Simulation summary

Crystal, Space group, Method, Result
RuLiCs₂I₆, P-3m1, r²SCAN+rVV10, cell volume V 377.1 Å³; number of formula units Z 1
C₃H₅AuClN, P2₁/m, SevenNet-l3i5+D3(BJ) (machine-learned potential), cell volume V (22 atoms) 258.0 Å³
orthorhombic silicon(IV) sulfide, Ibam, MACE-MPA-0+D3(BJ) (machine-learned potential), cell volume V (Z = 4) 290.3 Å³; volume per atom 24.19 Å³
BiSbSe₃, Cm, PET-MAD-S 1.6+D3(BJ) (machine-learned potential), cell volume V (30 atoms) 851.1 Å³
SnPbMg₂Te₄, P2/m, DFT (r2SCAN), cell volume V (Z = 1) 240.8 Å³
CoMg₄Y₉, P6₃/mmc, DFT (r2SCAN), cell volume V (Z = 2) 793.2 Å³
La₂SrBaI₁₀, C2, DFT (r2SCAN), cell volume V (28 atoms) 1132 Å³; volume per atom 40.44 Å³
GaAlBi2, I-42d, DFT (r2SCAN), cell volume V (16 atoms) 515.1 Å³
smithsonite (ZnCO3), R-3c, PBE+D3, cell volume V (hexagonal axes) 290.7 Å³; number of atoms in the cell 30; volume per atom 9.689 Å³
MgNiAl5, P4/mmm, DFT (r2SCAN), cell volume V (77 atoms) 1247 Å³; volume per atom 16.20 Å³
Ga₄SbBi₃, R3m, DFT (r2SCAN), "cell volume V (hexagonal axes, Z = 3) 748.8 Å³"
Hg₄SnSeTe₄, Imm2, DFT (r2SCAN), cell volume V 721.8 Å³; number of formula units Z 2
Re₄WC₂N, P-6m2, DFT (r2SCAN), cell volume V 89.68 Å³; number of atoms in the cell 8
BiAgSF₂, Cmcm, DFT-PBEsol, cell volume V 385.3 Å³; number of formula units Z 4
Zn₁₁IrY, C2/m, DFT (r2SCAN), cell volume V 395.2 Å³; number of atoms in the cell 26
SnAu₂Ba₂, C2/c, DFT-PBEsol, cell volume V 576.6 Å³; number of atoms in the cell 20